First-principles data

CaBiO(CO3)F (Pcca), electrons by HSE06 + spin-orbit coupling => Seebeck coefficient S at T = 300 K and doping concentration 1e+18 cm⁻³ -485 μV/K, Seebeck coefficient S at T = 300 K and doping concentration 1e+19 cm⁻³ -288 μV/K, Seebeck coefficient S at T = 300 K and doping concentration 1e+20 cm⁻³ -102 μV/K, Seebeck coefficient S at T = 300 K and doping concentration 1e+21 cm⁻³ -24 μV/K
Ca<sub>3</sub>P<sub>6</sub>O<sub>6</sub>N<sub>8</sub> (P-3, #147), p-type carriers by r2SCAN + spin-orbit coupling => Seebeck coefficient S at T = 600 K and doping concentration 1e+18 cm⁻³ 679 μV/K, Seebeck coefficient S at T = 600 K and doping concentration 1e+19 cm⁻³ 481 μV/K, Seebeck coefficient S at T = 600 K and doping concentration 1e+20 cm⁻³ 283 μV/K, Seebeck coefficient S at T = 600 K and doping concentration 1e+21 cm⁻³ 95 μV/K
ordered Ga<sub>0.2</sub>Al<sub>0.8</sub>Sb (I-4m2, #119) by HSE06 => B<sub>0</sub> 56 GPa
cubic double perovskite Sr<sub>2</sub>MgTeO<sub>6</sub>, p-type carriers by r2SCAN + spin-orbit coupling => maximum power factor divided by relaxation time at 300 K 31 ×10¹⁰ W/(m K² s), maximum power factor divided by relaxation time at 600 K 60 ×10¹⁰ W/(m K² s), maximum power factor divided by relaxation time at 900 K 75 ×10¹⁰ W/(m K² s)
Ta<sub>4</sub>NbGe<sub>3</sub> (I4/mcm, #140) by r2SCAN => imaginary part of the dielectric constant due to interband transitions at 3 eV 16, imaginary part of the dielectric constant due to interband transitions at 5 eV 12
CaCu2SiTe4 (I-42m) by HSE06 (remark: doubtful: the cell is unstable against strain in DFT) => C<sub>44</sub> 14.91 GPa, ν (Hill average) 0.375, polycrystalline longitudinal elastic wave velocity v<sub>l</sub> 3.434 km s⁻¹, polycrystalline shear wave velocity 1.536 km s⁻¹, elastic Debye temperature θ<sub>D</sub> 166.3 K
braunite (Mn<sub>7</sub>SiO<sub>12</sub>) by r2SCAN+U => density 4.77 g/cm3, decomposition energy ΔE<sub>d</sub> (compound minus competing phases) -27 meV/atom [experiment: density = 4.8 g/cm³ (braunite)]
BeB<sub>2</sub>CN<sub>4</sub> (I-42m, #121), temperature: 300 by Boltzmann equation in r2SCAN => Tr(κ<sub>L</sub>)/3 (r2SCAN, T = 300 K) 519.9 W m-1 K-1, smallest principal value of the lattice thermal conductivity tensor at 300 K from the Boltzmann transport equation with r²SCAN 517.56 W m-1 K-1, κ<sub>L</sub> anisotropy (max/min) at 300 K from the r²SCAN phonon BTE 1.01, average relative linewidth ⟨Γ/ω⟩ at 300 K from the r2SCAN phonon Boltzmann equation 0.06 %, coherence fraction κ<sub>C</sub>/(κ<sub>P</sub> + κ<sub>C</sub>) at 300 K from r2SCAN BTE calculations 0.09 %